First-principles data

- monoclinic Co3ZrO5 (space group P21/m): r2SCAN+U magnetic moment 0.00 μB/formula unit